YAB (YAB) [R32]; r2SCAN+rVV10; volume of the unit cell (hexagonal axes, 60 atoms) 535.8 Å³; volume per atom 8.930 Å³
Ca₄PSn [P4/mmm]; r2SCAN meta-GGA; volume of the unit cell 185.1 Å³; number of atoms in the cell 6
Ca2Co2O5 [Ima2]; r2SCAN+U; volume of the unit cell 427.7 Å³; number of formula units Z 4
potassium tetrafluoromanganate(III) [P1̄]; r2SCAN+U+rVV10; volume of the unit cell (6 atoms) 80.16 Å³
BaSc2HfO6 [P4/mmm]; SevenNet-0 (machine-learned potential); volume of the unit cell (Z = 1) 131.5 Å³
InIr₂Y₂ [Immm]; r2SCAN meta-GGA; volume of the unit cell 214.9 Å³; number of atoms in the cell 10
Cd2B2O5 [P-1]; r2SCAN meta-GGA; volume of the unit cell 210.8 Å³; number of atoms in the cell 18
C3Ge2Si [P3m1]; GFN1-xTB (tight binding); volume of the unit cell 71.90 Å³; number of formula units Z 1
C8H18N2Se4 [C2/m]; HSE06+D3; volume of the unit cell 765.8 Å³; number of formula units Z 2
Ca₂PbSnTe₄ [P4/mmm]; r2SCAN+rVV10; volume of the unit cell (Z = 1) 261.9 Å³
PtTa₅ [C2/m]; HSE06 hybrid DFT; volume of the unit cell (Z = 2) 209.4 Å³
ordered Ta₀.₅Nb₀.₅N [Pmm2]; DFT (PBE); volume of the unit cell (4 atoms) 43.75 Å³
theta-Al₂Cu; DFT-LDA; volume of the unit cell (12 atoms) 168.9 Å³
KCoC4O4 [C2/c]; r2SCAN meta-GGA; volume of the unit cell 1401 Å³; number of atoms in the cell 80; volume per atom 17.51 Å³
RbLiHfF6 [P312]; PET-MAD-S 1.6 (machine-learned potential); volume of the unit cell (Z = 1) 152.8 Å³
hexagonal GaInO₃ [P6₃/mmc]; DFT (PBEsol); volume of the unit cell 115.8 Å³; number of formula units Z 2
Cu₈W [I4/mmm]; HSE12; volume of the unit cell (Z = 2) 226.0 Å³
Cd4ZnTe5 [I-4]; HSE06 hybrid DFT; volume of the unit cell 679.3 Å³; number of formula units Z 2
LaPb₂Sn [P4/mmm]; DFT (PBE); volume of the unit cell 119.6 Å³; number of atoms in the cell 4
L12 Au₃Cu; PET-OMAD-S (machine-learned potential); volume of the unit cell 62.55 Å³; number of atoms in the cell 4
GaNbO₆Zr [P321]; r2SCAN meta-GGA; volume of the unit cell 303.5 Å³; number of formula units Z 3; volume per atom 11.24 Å³
FO₂Sb [Cc]; r2SCAN+D4; volume of the unit cell 197.8 Å³; number of formula units Z 4
C₃Hf₂Mo [P3m1]; HSE06 hybrid DFT; volume of the unit cell (6 atoms) 87.74 Å³; volume per atom 14.62 Å³
Cu2O [Pn-3m]; AM05; volume of the unit cell (Z = 2) 76.02 Å³
Al₂As₂Ga₂InP₃ [Cm]; SevenNet-l3i5 (machine-learned potential); volume of the unit cell 460.0 Å³; number of formula units Z 2
LaCuP2 [I4/mmm]; r2SCAN+rVV10; volume of the unit cell 299.8 Å³; number of atoms in the cell 16
Ni₂Zr [Fd3̄m]; EAM (force field); volume of the unit cell (Z = 8) 321.8 Å³
Cd₂La₄OsY₂ [Immm]; r2SCAN meta-GGA; volume of the unit cell (36 atoms) 1104 Å³
MnFeIn2O6 [Pc]; r2SCAN+U; volume of the unit cell 227.4 Å³; number of atoms in the cell 20; volume per atom 11.37 Å³
Ba₃O₆Se [R3̄]; SCAN+rVV10; volume of the unit cell (hexagonal axes, Z = 3) 470.1 Å³
Al₂Se₂Te [I4₁md]; r2SCAN meta-GGA; volume of the unit cell 577.9 Å³; number of atoms in the cell 20
Ag₃Au₃Li [P6₃/m]; r2SCAN meta-GGA; volume of the unit cell 237.6 Å³; number of formula units Z 2